Crystal & Space group & Theory & Range-separation parameter [Å⁻¹] \\
\hline
magnesium tantalate & P3̄1m & a fit to the RPA's screening (on r²SCAN's bands) & 1.42 \\